Q: What does PBEsol+DMFT at 600 K give for tolbachite (CuCl2) (double counting: following, kelvin: 600)?
A: The proportion of states on the magnetic ions at that gap's poorer edge is 0.0 %.